formula  space group  functional  result
Ag2Nb3TeSe6  Amm2  r²SCAN  conventional cell volume 538.1 Å³; number of formula units Z 2; volume per atom 22.42 Å³
CsRb2CoO4  I-4m2  r²SCAN  conventional cell volume 329.4 Å³; number of atoms in the cell 16